Computed values

We ran r²SCAN on ordered Ta0.5Nb1.5Ga in No. 65 and found that its ρλ along the worst axis is 18.1 ×10⁻¹⁶ Ω m². We ran r²SCAN on Ti2FeGa3 in P63/mmc and found that its ρλ along the worst axis is 32.9 ×10⁻¹⁶ Ω m². When Sc4InN2S in No. 187 is calculated with r²SCAN, the ρλ along the worst axis is 174 ×10⁻¹⁶ Ω m². When Sc5ZrAl6 in No. 71 is calculated with r²SCAN, the ρλ along the worst axis is 33.6 ×10⁻¹⁶ Ω m². When Sr3Ga2Si4 in No. 12 is calculated with r²SCAN, the ρλ along the worst axis is 207 ×10⁻¹⁶ Ω m². We ran r²SCAN on La4NiRh2 in No. 43 and found that its ρλ along the worst axis is 50.0 ×10⁻¹⁶ Ω m². When Pt12GaSn3 in No. 123 is calculated with r²SCAN, the ρλ along the worst axis is 79.9 ×10⁻¹⁶ Ω m². When Ba4Zn3 in No. 139 is calculated with r2SCAN+rVV10, the ρλ along the worst axis is 61.7 ×10⁻¹⁶ Ω m². We ran r²SCAN on SrLa2Rh in R3m and found that its ρλ along the worst axis is 74.1 ×10⁻¹⁶ Ω m². When MgAg2Ga2 in I4/mmm is calculated with r²SCAN, the ρλ along the worst axis is 15.1 ×10⁻¹⁶ Ω m². When Mg3Hf2Ni2 in No. 65 is calculated with r²SCAN, the ρλ along the worst axis is 32.0 ×10⁻¹⁶ Ω m². We ran r²SCAN on CrMn2ZnN in No. 123 and found that its ρλ along the worst axis is 50.6 ×10⁻¹⁶ Ω m². We ran r²SCAN on Ag8Zn2Ga in No. 12 and found that its ρλ along the worst axis is 12.3 ×10⁻¹⁶ Ω m². When Sr2Pd2In in No. 71 is calculated with r²SCAN, the ρλ along the worst axis is 37.7 ×10⁻¹⁶ Ω m² and the degree of spin polarization of the current is -15 %. We ran r²SCAN on MnRu2 in No. 12 and found that its ρλ along the worst axis is 19.7 ×10⁻¹⁶ Ω m². We ran r²SCAN on La5ZnPb3 in No. 193 and found that its ρλ along the worst axis is 72.0 ×10⁻¹⁶ Ω m² and its degree of spin polarization of the current is 55 %. We ran r²SCAN on Ba4ZnIn3 in No. 123 and found that its ρλ along the worst axis is 28.7 ×10⁻¹⁶ Ω m². We ran r2SCAN+rVV10 on BiSn2S4 in R-3m and found that its ρλ along the worst axis is 25.9 ×10⁻¹⁶ Ω m². We ran r²SCAN on CaTa6Sn6 in No. 191 and found that its ρλ along the worst axis is 52.9 ×10⁻¹⁶ Ω m². We ran r²SCAN on MnPd4Au in No. 12 and found that its ρλ along the worst axis is 14.6 ×10⁻¹⁶ Ω m². We ran r²SCAN on MnIr2Ga4 in No. 166 and found that its ρλ along the worst axis is 38.0 ×10⁻¹⁶ Ω m² and its degree of spin polarization of the current is -10 %. We ran r²SCAN on MnCo3Ga2 in No. 65 and found that its ρλ along the worst axis is 68.4 ×10⁻¹⁶ Ω m². We ran r²SCAN on Y2Co17H3 in No. 166 and found that its ρλ along the worst axis is 21.4 ×10⁻¹⁶ Ω m² and its degree of spin polarization of the current is 81 %. We ran r²SCAN on Hf2Ta2AlC3 in No. 194 and found that its ρλ along the worst axis is 66.9 ×10⁻¹⁶ Ω m². When Y2ScAl2 in P4/mbm is calculated with r²SCAN, the ρλ along the worst axis is 33.2 ×10⁻¹⁶ Ω m². When Ca2Pd4GaSi3 in P-4m2 is calculated with r²SCAN, the ρλ along the worst axis is 19.9 ×10⁻¹⁶ Ω m². We ran r²SCAN on MoFePt4 in C2/m and found that its ρλ along the worst axis is 39.0 ×10⁻¹⁶ Ω m². We ran r²SCAN on FeCu3 in No. 123 and found that its ρλ along the worst axis is 14.7 ×10⁻¹⁶ Ω m². When Y6AuS5 in No. 12 is calculated with r²SCAN, the ρλ along the worst axis is 41.8 ×10⁻¹⁶ Ω m². We ran r²SCAN on LaZr2Ga2 in No. 139 and found that its ρλ along the worst axis is 17.0 ×10⁻¹⁶ Ω m² and its degree of spin polarization of the current is 27 %. We ran r²SCAN on FeCu4Al5 in No. 123 and found that its ρλ along the worst axis is 40.8 ×10⁻¹⁶ Ω m². We ran r²SCAN on FeTa3S6 in No. 182 and found that its ρλ along the worst axis is 172 ×10⁻¹⁶ Ω m² and its degree of spin polarization of the current is 47 %.